{"formula": "In1 Mn1 N1 Ni2", "sg": "P4/mmm", "xc": "r2SCAN", "E above hull [meV per atom]": 112, "atomization energy per atom [eV per atom]": 4.16, "DOS at the Fermi level [per eV per atom]": 0.46, "bare electronic specific heat coefficient γ [mJ/(mol K²)]": 5.35, "mass density [g/cm^3]": 8.36}
{"formula": "Mg1 Ti5 Zn6", "sg": "Immm", "xc": "r2SCAN", "E above hull [meV per atom]": 36, "atomization energy per atom [eV per atom]": 3.04, "DOS at the Fermi level [per eV per atom]": 0.40, "bare electronic specific heat coefficient γ [mJ/(mol K²)]": 11.4, "mass density [g/cm^3]": 5.82}